Simulation summary

r²SCAN's bands fitted to HSE06's (with spin-orbit coupling) predicts that Ba₃TaSb₃O in Pnma, #62 has a band-gap energy of the bands employed, from HSE06 with spin-orbit coupling (SOC) of 1.18 eV.
r²SCAN's bands fitted to HSE06's (with spin-orbit coupling) predicts that Zn₃Te₂Se in Cc, #9 has a band-gap energy of the bands employed, from HSE06 with spin-orbit coupling (SOC) of 1.99 eV.
r²SCAN's bands fitted to HSE06's (with spin-orbit coupling) gives ordered Mg₀.₅Zn₀.₅Sb₂ in F222, #22 (temperature: 600, bands: hse06, carriers: holes, doping: 19) a band-gap energy of the bands employed, from HSE06 with spin-orbit coupling (SOC) of 0.93 eV.